We ran rev-vdW-DF2 on tungsten difluoride dioxide (Cmcm, orthorhombic) and found that its unit cell volume is 259.2 Å³, its number of formula units Z is 4 and its volume per atom is 12.96 Å³.

We ran PET-MAD-S 1.6 (machine-learned potential) on In<sub>2</sub>Al<sub>3</sub>As<sub>3</sub>P<sub>2</sub> (Imm2, orthorhombic) and found that its unit cell volume is 479.7 Å³ and its number of formula units Z is 2.

We ran DFT (r2SCAN) on ordered Sr<sub>0.5</sub>Ca<sub>0.5</sub>Rh<sub>2</sub>As<sub>2</sub> (P4/mmm, tetragonal) and found that its unit cell volume (10 atoms) is 191.9 Å³.

When HgSn<sub>2</sub>ZnSe<sub>4</sub> (C2/m, monoclinic) is calculated with SOGGA, the unit cell volume is 365.6 Å³, the number of formula units Z is 2 and the volume per atom is 22.85 Å³.

We ran DFT (PBEsol) on Y<sub>3</sub>Si<sub>6</sub>N<sub>11</sub> (P4bm, tetragonal) and found that its unit cell volume is 474.0 Å³ and its number of atoms in the cell is 40.

When EuZnSb2 (P4/nmm) is calculated with r2SCAN+rVV10, the unit cell volume is 204.9 Å³ and the number of formula units Z is 2.

We ran DFT (PBEsol) on Si<sub>2</sub>CGe (P-4m2, tetragonal) and found that its unit cell volume is 59.51 Å³, its number of atoms in the cell is 4 and its volume per atom is 14.88 Å³.

We ran DFT (r2SCAN) on PdZr<sub>8</sub>SbAs<sub>3</sub>Te<sub>8</sub> (R-3m, rhombohedral) and found that its unit cell volume (hexagonal axes, Z = 3) is 1621 Å³ and its volume per atom is 25.73 Å³.

When GeSi<sub>7</sub> (R3, rhombohedral) is calculated with DFT (r2SCAN), the unit cell volume (hexagonal axes) is 446.6 Å³ and the number of formula units Z is 3.

When VPdGa (P6<sub>3</sub>/mmc, hexagonal) is calculated with rMS-RPBEl (remark: not the ground state; doubtful), the unit cell volume is 85.27 Å³ and the number of formula units Z is 2.

When Hf2InGa (P4/mmm) is calculated with PET-OMat-S (machine-learned potential), the unit cell volume is 80.15 Å³, the number of formula units Z is 1 and the volume per atom is 20.04 Å³.

When Fe<sub>3</sub>Co<sub>2</sub>Ni (Cmmm, orthorhombic) is calculated with PET-OMat-S (machine-learned potential), the unit cell volume (12 atoms) is 137.4 Å³.

We ran r2SCANh on LiMgAlF<sub>6</sub> (P312, trigonal) and found that its unit cell volume is 87.12 Å³, its number of formula units Z is 1 and its volume per atom is 9.680 Å³.

When Cu<sub>2</sub>Ru<sub>2</sub>AsSb (P4mm, tetragonal) is calculated with DFT (PBE), the unit cell volume is 98.78 Å³ and the number of formula units Z is 1.

We ran DFT (r2SCAN) on ordered PbZr<sub>0.5</sub>Ti<sub>0.5</sub>O<sub>3</sub> (Pmm2, orthorhombic) and found that its unit cell volume is 138.2 Å³, its number of atoms in the cell is 10 and its volume per atom is 13.82 Å³.

When ilmenite cadmium titanium oxide is calculated with r2SCANh, the unit cell volume (hexagonal axes, 30 atoms) is 351.6 Å³ and the volume per atom is 11.72 Å³.

When double perovskite barium lutetium tantalate is calculated with BEEF-vdW, the unit cell volume is 608.1 Å³ and the number of formula units Z is 4.

When TiSi<sub>3</sub>C<sub>4</sub> (P3m1, trigonal) is calculated with DFT-LDA, the unit cell volume (Z = 1) is 86.41 Å³ and the volume per atom is 10.80 Å³.

When Ba4TiRuO8 (Cmmm) is calculated with DFT (PBEsol), the unit cell volume is 418.1 Å³ and the number of formula units Z is 2.

We ran DFT (r2SCAN) on KMnAlAs2 (I-4m2) and found that its unit cell volume (Z = 2) is 238.7 Å³ and its volume per atom is 23.87 Å³.

When Y<sub>3</sub>Bi<sub>4</sub>O<sub>8</sub>Br<sub>5</sub> (P4mm, tetragonal) is calculated with r2SCAN+D4, the unit cell volume is 377.0 Å³ and the number of formula units Z is 1.

When Ba4Nb3O12 (P63mc) is calculated with DFT (r2SCAN), the unit cell volume is 565.8 Å³ and the number of formula units Z is 2.

We ran DFT (r2SCAN) on ScNiSi (Imma, orthorhombic) and found that its unit cell volume is 167.6 Å³ and its number of formula units Z is 4.

When Tl3CuCd2F9 (C2/m) is calculated with DFT (r2SCAN), the unit cell volume (Z = 2) is 479.7 Å³.